DFT results

Within r2SCAN+rVV10, C26H24N2O6 [P-1] is found to have an elastic constant (C45) of 1.9 GPa, an elastic constant (C46) of 0.5 GPa and an elastic constant (C56) of 0.1 GPa.
Within DFT-HSE06, the (110) surface plane of HfIrCoIn [F-43m] (4.5 Å film) is found to have a calculated band gap of 0.0 eV.
Ag<sub>2</sub>AuSnTe<sub>4</sub> [I-42m] was studied in r2SCAN+rVV10, where its volume equals 32 Å³/atom.
La<sub>3</sub>Rh<sub>4</sub>Si<sub>2</sub> [C2/m] was studied in DFT-r2SCAN, where its formation energy equals -0.9 eV/atom.
Within DFT-r2SCAN, ordered ScHf<sub>0.25</sub>Zr<sub>0.75</sub> [C2/m] is found to have a states at the Fermi level of 1.56 per eV per atom.
KLi3GeO4 [P-1] was studied in DFT-r2SCAN, where its shear modulus equals 42.3 GPa, its Young's modulus equals 105 GPa, its Poisson ratio equals 0.24, its density equals 3.19 g/cm³, its hydrostatic bulk modulus equals 67.6 GPa and its universal anisotropy index equals 0.19.
Within r2SCAN+rVV10, monoclinic Rb2Y2UTe6 [C2/m] is found to have a mean Bader charge (Rb) of 0.80 e, a mean Bader charge (Y) of 1.87 e, a mean Bader charge (U) of 1.81 e and a mean Bader charge (Te) of -1.19 e.
Within r2SCAN+U, Fe<sub>5</sub>V<sub>4</sub>O<sub>15</sub> [C2/c] is found to have a density of 4.09 g/cm³ and an energy above competing phases of 52 meV/atom.